DFT results

GGA-PBEsol run on Ag2ZnSiS2Te2 in #5 finished: unit cell volume = 384.6 Å³, number of formula units Z = 2
HSE run on Tl2HgSnTe4 in #121 finished: unit cell volume = 542.2 Å³, number of formula units Z = 2
SevenNet-l3i5 (machine-learned potential) run on MgCdS2O8 in #38 finished: volume of the unit cell (24 atoms) = 300.7 Å³, volume per atom = 12.53 Å³
r²SCAN run on Y6RhIr5 in #65 finished: volume of the conventional unit cell (Z = 2) = 478.6 Å³
HSEsol run on ZrCoSi2 in #166 finished: unit cell volume (hexagonal axes, Z = 3) = 167.8 Å³
GGA-PBEsol run on CuIn4 in I41/a finished: unit cell volume = 445.6 Å³, number of formula units Z = 4, volume per atom = 22.28 Å³
PET-OMat-S (machine-learned potential) run on BiCuSeO in P4/nmm finished: cell volume (Z = 2) = 141.9 Å³
HSE run on Ba2LuGaO5 in #63 finished: conventional cell volume (Z = 4) = 585.7 Å³